First-principles data

## CoGeNi6 (Amm2), long dopant–dopant distance
r2SCAN results
minimum Co–Co separation: 4.770 Å